DFT results

When As2CdSn2 [C2] is calculated with r²SCAN+rVV10, the conventional cell volume (160 atoms) is 4690 Å³.
We ran SG4 on In7GaAl2P6As4 [C2] and found that its conventional cell volume is 987.8 Å³, its number of formula units Z is 2 and its volume per atom is 24.69 Å³.
When InSnIBr2 [C2/m] is calculated with r²SCAN, the conventional cell volume is 782.9 Å³, the number of atoms in the cell is 20 and the volume per atom is 39.14 Å³.
We ran r²SCAN on InO7P2Rb [P2_1/c] and found that its conventional cell volume (44 atoms) is 650.8 Å³.
We ran MEAM (force field) on NiCu [P-6m2] and found that its conventional cell volume (Z = 5) is 113.6 Å³ and its volume per atom is 11.36 Å³.
When Cl2KO4Sb3 [Amm2] is calculated with r²SCAN+rVV10, the conventional cell volume is 358.8 Å³ and the number of formula units Z is 2.
When Ba2MnO6Sb [I4/mmm] is calculated with r²SCAN+U, the conventional cell volume (Z = 2) is 269.6 Å³.
We ran GGA-PBEsol on Na6SiTe [Pmmm] and found that its conventional cell volume (Z = 1) is 297.9 Å³ and its volume per atom is 37.24 Å³.